{"compound": "hexagonal Sn2InCu9", "space_group": "P-6m2", "method": "PET-OMat-S (machine-learned potential)", "cell volume V [Å³]": 186.3, "number of atoms in the cell": 12, "volume per atom [Å³]": 15.52}
{"compound": "Ag(C6H4N2)2(NO3)", "space_group": "C2", "method": "r²SCAN+rVV10", "unit cell volume [Å³]": 609.6, "number of atoms in the cell": 58, "volume per atom [Å³]": 10.51}
{"compound": "Si5C", "space_group": "Imm2", "method": "GFN1-xTB (tight binding)", "cell volume [Å³]": 213.2, "number of formula units Z": 2}
{"compound": "tetragonal Ga2ZnCuLa", "space_group": "I-4m2", "method": "r²SCAN+D3(BJ)-ATM", "cell volume V [Å³]": 186.8, "number of atoms in the cell": 10, "volume per atom [Å³]": 18.68}